Simulation summary

When BaI2 (space group P-3m1) is calculated with optB86b-vdW, the unit cell volume (Z = 1) is 151.4 Å³ and the volume per atom is 50.48 Å³.
We ran PET-OMat-S (machine-learned potential) on LiCuIn2Te2Se2 (space group Fmm2) and found that its unit cell volume (Z = 4) is 930.9 Å³.
We ran r²SCAN on ThNiIn (space group P-62m) and found that its unit cell volume is 192.9 Å³ and its number of formula units Z is 3.
When defect chalcopyrite CdIn2Te4 (space group I-4) is calculated with CHGNet 0.3.0 (machine-learned potential), the unit cell volume is 547.7 Å³, the number of formula units Z is 2 and the volume per atom is 39.12 Å³.
We ran LDA on Ti2CSn MAX phase (space group P63/mmc) and found that its unit cell volume (Z = 2) is 113.1 Å³.
When ordered Al0.25In0.5Ga0.25As0.25P0.75 (space group Cm) is calculated with LDA, the unit cell volume (16 atoms) is 365.6 Å³.
When Na2CsNbO4 (space group I-42m) is calculated with PET-OMAD-S (machine-learned potential), the unit cell volume is 283.1 Å³ and the number of formula units Z is 2.
We ran r2SCAN+D3(BJ) on LiPO3 (space group R3m) and found that its unit cell volume (hexagonal axes, 15 atoms) is 217.2 Å³.